Simulation summary

Q: What does r2SCAN give for Cu6 F42 Hf1 Mn1 Sb6 (P-1) (remark: the magnetic order is undecided)?
A: The M_tot is 1.00 μB per formula unit.

Q: What does r2SCAN+rVV10 give for Cl2 Ra1 (Pnma)?
A: The total magnetic moment is 0.00 μB per formula unit.

Task: estimate the r2SCAN result for B3 Ir2 Mo2 Re1 (R3m).
Answer: total magnetic moment 0.00 μB per formula unit

Q: What does r2SCAN give for jalpaite Ag3CuS2?
A: The M_tot per f.u. is 0.00 μ_B.

Task: estimate the r2SCAN result for Ag1 Bi1 S2 (Pnma).
Answer: total spin moment 0.00 μB per formula unit

Task: estimate the r2SCAN+rVV10 result for K2 Se4 Zn3 (Ibam).
Answer: magnetic moment 0.00 μB/formula unit

Task: estimate the r2SCAN result for Fe1 Ru2 Ta1 (Fm-3m).
Answer: magnetic moment 4.8 μB per formula unit

Task: estimate the rev-vdW-DF2 result for MoPt2-type VPt2 (Immm).
Answer: net magnetic moment 0.00 μB per formula unit

Task: estimate the r2SCAN result for Mg2ScCr3Se8 (R-3m).
Answer: total magnetic moment 0.00 μB per formula unit

Q: What does PBE give for B1 Co3 V1 Y1 (P6/mmm)?
A: The M_tot is 0.00 μB per formula unit.

Task: estimate the HSE06 result for Ba12 F19 H5 (P-42m).
Answer: total magnetic moment 0.00 μB/formula unit

Task: estimate the r2SCAN result for Si2 Tc2 Th1 (I4/mmm).
Answer: total magnetic moment per formula unit 0.00 μB

Task: estimate the r2SCAN+rVV10 result for Ca(SCN)Cl (Pnma).
Answer: total spin moment 0.00 μB/formula unit

Q: What does PBEsol give for C4 Ti1 V4 (I4/m)?
A: The total magnetic moment per formula unit is 0.00 μB.

Q: What does r2SCAN give for RhSi (P4/mmm)?
A: The total magnetic moment is 0.00 μB/formula unit.

Task: estimate the PBE result for La2NiAlO6 (P4/mmm).
Answer: magnetic moment 0.21 μB per formula unit